First-principles data

According to GGA-PBEsol, Sc2GaAlN4 (No. 139) has a volume of the unit cell of 325.5 Å³ and a number of formula units Z of 4. According to r²SCAN, oxyapatite (Ca10O(PO4)6) has a volume of the unit cell (Z = 1) of 530.5 Å³ and a volume per atom of 12.94 Å³. According to r²SCAN, Cd2Mg2SeTe3 (P3m1) has a volume of the unit cell of 260.9 Å³ and a number of formula units Z of 1. According to r2SCAN+rVV10, SnWO4 (P21/m) has a volume of the unit cell of 212.0 Å³ and a number of formula units Z of 2. According to PET-MAD-S 1.6 (machine-learned potential), BaCdNH (No. 186) has a volume of the unit cell of 150.2 Å³ and a number of atoms in the cell of 8. At the PBEsol+SOC level, rock-salt AgF (Fm-3m) shows a volume of the unit cell of 116.2 Å³ and a number of formula units Z of 4. According to r2SCAN+U, Sr7LuMn8Se8O48 (P1) has a volume of the unit cell (Z = 1) of 890.6 Å³. At the r²SCAN level, CaNi3Ga2 (No. 191) shows a volume of the unit cell (6 atoms) of 88.80 Å³ and a volume per atom of 14.80 Å³. At the r2SCAN+rVV10 level, Ag2ZnIBr3 (No. 166) shows a volume of the unit cell (hexagonal axes, Z = 6) of 1155 Å³ and a volume per atom of 27.50 Å³. According to GGA-PBEsol, Na4Ni3Pd3 (Cm) has a volume of the unit cell of 370.3 Å³ and a number of atoms in the cell of 20. At the r²SCAN level, LiLa3HfTiO9 (No. 1) shows a volume of the unit cell of 385.5 Å³ and a number of atoms in the cell of 30. According to r²SCAN, Ru3NiSi2 (No. 115) has a volume of the unit cell of 84.08 Å³ and a number of formula units Z of 1. According to r²SCAN, Cd4Hg2S3Te3 (No. 8) has a volume of the unit cell of 724.7 Å³, a number of formula units Z of 2 and a volume per atom of 30.20 Å³. At the PET-OMat-S (machine-learned potential) level, Ni2GeSi (P21) shows a volume of the unit cell of 98.66 Å³ and a number of atoms in the cell of 8. According to PET-MAD-S 1.6 (machine-learned potential), LuTaO4 (No. 115) has a volume of the unit cell of 66.19 Å³ and a number of atoms in the cell of 6. At the r²SCAN level, Cs2SiP2 (No. 72) shows a volume of the unit cell of 668.9 Å³ and a number of atoms in the cell of 20. According to TPSS, Ge2SiC (P-4m2) has a volume of the unit cell (Z = 1) of 67.54 Å³. According to vdW-DF2, matlockite (PbFCl) (No. 129) has a volume of the unit cell of 134.7 Å³ and a number of formula units Z of 2. According to LDA, LiAg2 (No. 227) has a volume of the unit cell of 431.0 Å³ and a number of atoms in the cell of 24. According to r2SCAN+rVV10, CaPdSb2 (No. 63) has a volume of the unit cell of 401.4 Å³ and a number of formula units Z of 4. According to r²SCAN, YWO3N (No. 76) has a volume of the unit cell of 301.7 Å³ and a number of atoms in the cell of 24. At the SG4 level, TaPd6Al (No. 123) shows a volume of the unit cell (8 atoms) of 116.7 Å³ and a volume per atom of 14.59 Å³. According to GGA-PBEsol, CaMgTe4 (No. 14) has a volume of the unit cell of 376.4 Å³ and a number of formula units Z of 2. According to HSE, Zr2Si3C4Ge (No. 119) has a volume of the unit cell of 288.0 Å³ and a number of atoms in the cell of 20.